Calculations on La3Ni2Ge4 (space group C2/m) with r²SCAN yield a wavelength (dip in reflectance) of 650 nm and a reflectance (dip in reflectance) of 40 %.

Calculations on the (001) surface plane of Zr3GaC (space group Cmcm) (ZrGa termination above Zr and, on the other side, Zr termination above C) with r²SCAN yield a mean surface energy of 2.04 J/m² and a mean tensile surface stress averaged over directions of 2.5 N/m.